Simulation summary

F$\bar{4}$3m GaAs(110) deposited on F$\bar{4}$3m GaP(110) / hybrid DFT (HSE06) (remark: this method missed its lab check) / conduction band offset ΔE$_{c}$ (positive if lower in GaP) -0.30 eV
F$\bar{4}$3m BeSe(110) deposited on I$\bar{4}$2d CuGaS$_{2}$(110) / r²SCAN+rVV10 with dielectric-dependent hybrid r²SCAN band edges (remark: this method missed its lab check) / conduction band offset ΔE$_{c}$ (positive if lower in CuGaS$_{2}$) 0.83 eV